Mg3Fe12Ni8B6 (Fm-3m, no. 225) | DFT-r2SCAN | cell volume 1230 Å³ | number of formula units Z 4
SrZrO3 (P4/mbm, no. 127) | DFT-PBEsol | cell volume 137.9 Å³ | number of formula units Z 2 | volume per atom 13.79 Å³
ZnHfN2 (R-3m, no. 166) | DFT-r2SCAN | cell volume (hexagonal axes) 164.6 Å³ | number of atoms in the cell 12
SrCa2Mg9 (R-3m, no. 166) | DFT-r2SCAN | cell volume (hexagonal axes) 1009 Å³ | number of formula units Z 3
RbLiO (P4/nmm, no. 129) | r2SCAN+rVV10 | cell volume 89.16 Å³ | number of atoms in the cell 6
BaNi9P5 (P63/mmc, no. 194) | DFT-r2SCAN | cell volume 391.2 Å³ | number of formula units Z 2
Gd4PrCo6Hg11 (Cmmm, no. 65) | PBE+U | cell volume 933.2 Å³ | number of atoms in the cell 44
SbInF6 (R-3, no. 148) | DFT-HSE06 (remark: doubtful: it relaxed to a cell whose proportions differ from the given one's by over 8%) | cell volume (hexagonal axes) 452.9 Å³ | number of atoms in the cell 24
CsNaCdTe2 (I-4m2, no. 119) | DFT-r2SCAN | cell volume (Z = 2) 368.3 Å³
Pd2PtHgIn2 (Pmc21, no. 26) | DFT-r2SCAN | cell volume 210.8 Å³ | number of formula units Z 2 | volume per atom 17.57 Å³
Ba2SrIrO6 (C2/m, no. 12) | DFT-r2SCAN | cell volume 313.8 Å³ | number of formula units Z 2
zinc-blende SiGe (F-43m) | DFT-PBE | cell volume 176.8 Å³ | number of atoms in the cell 8
Sc4PdCo3 (R-3m, no. 166) | SG4 | cell volume (hexagonal axes) 368.6 Å³ | number of atoms in the cell 24
Co4SiV (Pmc21) | PET-OMat-S (machine-learned potential) | cell volume (Z = 2) 130.8 Å³
ZrNiSi (Pnma, no. 62) | DFT-PBE | cell volume (12 atoms) 180.7 Å³
Heusler Fe2MnSi | DFT-PBEsol | cell volume 168.6 Å³ | number of atoms in the cell 16 | volume per atom 10.54 Å³
C26H26Br2N2O3 (P-1, no. 2) | r2SCAN+D3(BJ) | cell volume 1220 Å³ | number of formula units Z 2 | volume per atom 10.34 Å³
Bi23MoAs8Te24 (P1, no. 1) | r2SCAN+rVV10 | cell volume (56 atoms) 1849 Å³ | volume per atom 33.02 Å³
mitrofanovite Pt3Te4 | SOGGA | cell volume (hexagonal axes, Z = 3) 475.5 Å³
Sc5PdZn4 (P4/mmm, no. 123) | DFT-r2SCAN | cell volume (10 atoms) 183.4 Å³
Au4Pb (I4/mmm, no. 139) | DFT-r2SCAN | cell volume 242.1 Å³ | number of formula units Z 2 | volume per atom 24.21 Å³
Ca4SnAs7 (Cm, no. 8) | DFT-PBEsol | cell volume (24 atoms) 538.4 Å³
thortveitite-type Y2Si2O7 | DFT-r2SCAN | cell volume 286.8 Å³ | number of atoms in the cell 22
TaC2 (P6/mmm) | DFT (LDA) | cell volume (3 atoms) 26.03 Å³